Calculated properties

Within r²SCAN, the (001) SnRhCrO6 surface [P42nm] (terminated by half a plane of CrO2, with RhO2 beneath) is found to have an electron work function of 6.2 eV.

BaSi [Cmcm] was studied in r²SCAN, where its absorption cross section per particle volume (C_abs/V) for a small sphere immersed in water, 400 to 700 nm equals 12 μm²/μm³ and its absorption cross section per particle volume (C_abs/V) for a small sphere immersed in water, 700 to 1350 nm equals 5.6 μm²/μm³.